Calculations on hexagonal Sr2Pr3As4Br (space group No. 194) with r²SCAN+rVV10 yield a unit cell volume of 593.4 Å³, a number of formula units Z of 2 and a volume per atom of 29.67 Å³. With GGA-PBE, we obtain for Er2Ni17B3 (space group R-3m) a unit cell volume (hexagonal axes) of 775.5 Å³ and a number of formula units Z of 3. Calculations on orthorhombic SnSi2 (space group No. 70) with PET-OMat-S (machine-learned potential) yield a unit cell volume of 601.9 Å³ and a number of atoms in the cell of 24. With r²SCAN+U+rVV10, we obtain for triclinic FeRu2(CO)6Cl6·3H2O (space group No. 2) a unit cell volume of 928.2 Å³ and a number of atoms in the cell of 60. Calculations on Pb2SO5 (space group C2/m) with GGA-PBE yield a unit cell volume of 534.4 Å³ and a number of atoms in the cell of 32. Calculations on orthorhombic Hf3SiO8 (space group No. 71) with PET-OMat-S+D3(BJ) (machine-learned potential) yield a unit cell volume of 271.5 Å³, a number of formula units Z of 2 and a volume per atom of 11.31 Å³. Calculations on hexagonal Y2O3 (space group No. 164) with GGA-PBE yield a unit cell volume (Z = 1) of 68.81 Å³ and a volume per atom of 13.76 Å³. With AM05, we obtain for tetragonal KAgC2 (space group No. 123) a unit cell volume of 97.72 Å³, a number of atoms in the cell of 4 and a volume per atom of 24.43 Å³. With r²SCAN, we obtain for Ni8Sb (space group I4/mmm) a unit cell volume (Z = 2) of 205.7 Å³. Calculations on Co2PtNiAs2 (space group P-62m) with PET-OMat-S (machine-learned potential) yield a unit cell volume (Z = 3) of 240.2 Å³. With r²SCAN, we obtain for orthorhombic MgPb5 (space group No. 63) a unit cell volume of 929.3 Å³ and a number of formula units Z of 4. Calculations on Rh2VSn (space group I4/mmm) with GGA-PBE yield a unit cell volume (Z = 2) of 123.2 Å³. With r²SCAN, we obtain for GaVO4 (space group I-4) a unit cell volume (Z = 2) of 232.4 Å³. With PBE+D3(BJ), we obtain for rhombohedral Zn2PBr (space group No. 160) a unit cell volume (hexagonal axes, Z = 3) of 279.1 Å³ and a volume per atom of 23.26 Å³. With r²SCAN+rVV10, we obtain for La4RhSe3 (space group Cmmm) a unit cell volume (16 atoms) of 449.4 Å³. With GGA-PBEsol, we obtain for orthorhombic Ba2BeAs2 (space group No. 36) a unit cell volume of 588.6 Å³ and a number of atoms in the cell of 20.